Computed values

formula, space group, theory, magnetic moment [μB per formula unit]
Ca2ZrF8, I-42m, DFT-r2SCAN, 0.00